Simulation summary

When KInTe2 (space group No. 140) is calculated with DFT (LDA), the cell volume (16 atoms) is 502.2 Å³.